DFT results

r2SCAN run on K2PtNpO6 (space group I4/mmm) finished: imaginary part of the dielectric constant due to interband transitions at 0.5 eV = 24, imaginary part of the dielectric constant due to interband transitions at 0.75 eV = 8.5, imaginary part of the dielectric constant due to interband transitions at 1 eV = 2.7, imaginary part of the dielectric constant due to interband transitions at 1.25 eV = 1.9, imaginary part of the dielectric constant due to interband transitions at 1.5 eV = 3.3, imaginary part of the dielectric constant due to interband transitions at 2 eV = 6.2
r2SCAN+rVV10 run on orthorhombic RbLiLa2Se4 (space group #63) finished: average on-site IFC (Rb) = 27 N/m, average on-site IFC (Li) = 50 N/m, average on-site IFC (La) = 117 N/m, average on-site IFC (Se) = 78 N/m
r2SCAN+U run on Bi12FeO20 (space group I222) finished: stiffness coefficient c11 = 115 GPa, stiffness coefficient c12 = 26.2 GPa, stiffness coefficient c13 = 30.3 GPa, stiffness coefficient c22 = 130 GPa, stiffness coefficient c23 = 28.6 GPa, stiffness coefficient c33 = 127 GPa
r2SCAN+rVV10 run on MoSi2(101) (I4/mmm) with a C(0001) (P6_3/mmc) overlayer finished: ideal work of separation = 0.39 J/m2, shortest interatomic distance across the interface = 3.39 Å, ΔΦ (film relative to the substrate) = -0.94 eV
SOGGA run on trigonal CsMoSeO6 (space group #149), on the lattice of CsMoTeO6 finished: computed E_gap = 0.00 eV
r2SCAN run on cubic CaAgAuIn (space group #216) finished: modulus of rigidity (G) = 19.4 GPa, elastic modulus = 53.1 GPa, Poisson's ratio σ = 0.37, density = 8.97 g/cm^3, bulk modulus (K) = 68.2 GPa, universal elastic anisotropy index = 0.75
r2SCAN run on orthorhombic Ca5Ga2As6 (space group #55) finished: Pugh ratio (K/G) = 1.45, speed of sound (longitudinal) = 4.97 km/s, transverse speed of sound = 2.98 km/s, mean sound speed = 3.29 km/s, Debye temperature = 341 K, minimal lattice thermal conductivity (k_min) = 0.73 W/mK
r2SCAN+rVV10 run on cubic Sr6In2NF (space group #225) finished: principal EFG component Vzz at the Sr site = -6.23 ×10²¹ V/m², EFG asymmetry parameter η at the Sr site = 0.00, abs(CQ) for Sr = 45.9 MHz, position of the highest-frequency peak in the strontium NQR spectrum = 7.65 MHz, principal EFG component Vzz at the In site = 6.07 ×10²¹ V/m², EFG asymmetry parameter η at the In site = 0.17
r2SCAN+rVV10 run on trigonal Pb5Bi2Se8 (space group #164) finished: average net Bader charge per Pb atom = 0.94 e, average net Bader charge per Bi atom = 1.11 e, average net Bader charge per Se atom = -0.87 e
r2SCAN+rVV10 run on 1T-vanadium diselenide (remark: the magnetic order is undecided) finished: total magnetic moment per atom = 0.36 μ_B/atom
r2SCAN run on Y8In2Ga (space group C2/m) finished: ρλ figure of merit along the worst transport axis = 48.6 ×10⁻¹⁶ Ω m², spin polarisation of the current = -3 %
r2SCAN with HSE06 band edges run on monoclinic CuBSeS (space group #9), fluorine-for-sulfur substitution (F(S)) (remark: further charges may be stable) finished: (-/+) CTL above the VBM = 1.43 eV, (-/+) CTL below the CBM = 0.95 eV